[DFT-r2SCAN] orthorhombic Ba₃Ag₄Ge₄ (space group Immm): bare conduction-electron plasma energy Ep = 3.33 eV, minimum Drude plasma frequency over polarization directions = 3.01 eV, position of the lowest plasmon resonance = 11.06 eV, solar absorptance αs (opaque) = 52 %, T_vis of a 10 nm film = 44 %, width of the hyperbolic region = 0.00 eV
[DFT-r2SCAN] orthorhombic CaAg₇Zn₅ (space group Imm2): bare conduction-electron plasma energy Ep = 6.14 eV, minimum Drude plasma frequency over polarization directions = 5.94 eV, position of the lowest plasmon resonance = 7.80 eV, localized surface plasmon resonance quality factor −ε1/ε2 at 633 nm = 1.7, solar absorptance αs (opaque) = 19 %, T_vis of a 10 nm film = 30 %